Computed values

| crystal | space group | system | functional | remark | result |
|---|---|---|---|---|---|
| Hf1 S8 Sn2 V1 | P3m1 | (0001) plane strained biaxially by +0.5% | r²SCAN+D3(BJ) | - | DOS near E_F (about ±0.4 eV) 0.231 states/eV per atom; spin polarization near E_F 86.75 %; largest local spin magnetic moment μ_spin 1.359 Bohr magnetons; energy relative to the unstrained structure 0.453 meV per atom; average in-plane normal stress (+ tensile, − compressive) 0.643 GPa |
| TiCdMg2 | P4/mmm | - | r²SCAN | - | DOS near E_F (about ±0.4 eV) 0.823 states/eV per atom |
| Cu9In2Ge | P4/mmm | - | WC | - | DOS near E_F (about ±0.4 eV) 0.305 states/eV per atom |
| NbTi5C6 | P-3m1 | - | HSE | - | DOS near E_F (about ±0.4 eV) 0.158 states/eV per atom |
| Nb5 S6 Ta1 | P-31m | - | r²SCAN | - | DOS near E_F (about ±0.4 eV) 0.593 states/eV per atom; frequency of the highest optical mode at Γ in the computed cell 376.6 cm-1; ΔE_mix vs. P63/mmc NbS and P63/mmc TaS -2.036 meV per atom |
| Ga5 Mg1 | C2/m | Mg_Ga^× (site 1 of 3), 36-atom simulation cell | r²SCAN | - | DOS near E_F (about ±0.4 eV) 0.346 states/eV per atom |
| Y4SnN2S | P-6m2 | Te substituting for S, 1 in 4 | BLYP | - | DOS near E_F (about ±0.4 eV) 0.340 states/eV per atom |
| C1 Cu1 N2(100) slab | Cmcm | 5.9 Å thick layer | MS0 | doubtful: the cells may differ in a second way, such as a distortion that only some of them made, so their differences needn't come from the stated change | DOS near E_F (about ±0.4 eV) 0.214 states/eV per atom |
| SnSi5C3Ge3 | Pmm2 | As substituting for C (site 1 of 3), 1 in 12 | GFN1-xTB (tight binding) | - | DOS near E_F (about ±0.4 eV) 0.106 states/eV per atom |
| Sb5 Se8 | F-43m | Cl_Se (3-fold site), 1 of 32 replaced | BEEF-vdW | doubtful: the cells may differ in a second way, such as a distortion that only some of them made, so their differences needn't come from the stated change | DOS near E_F (about ±0.4 eV) 0.325 states/eV per atom |
| Cu1 Ge4 La2 Ni1 Ru2 | C222 | - | HSE | - | DOS near E_F (about ±0.4 eV) 0.455 states/eV per atom; shear modulus (VRH average) 55.40 GPa; modulus of elasticity (Hill average) 143.4 GPa; frequency of the highest optical mode at Γ in the computed cell 261.0 cm-1; ν (Hill average) 0.294; isotropic aggregate V_P 4.824 km s⁻¹ |
| Bi1 Hf2 | I4/mmm | - | r²SCAN | - | DOS near E_F (about ±0.4 eV) 0.757 states/eV per atom |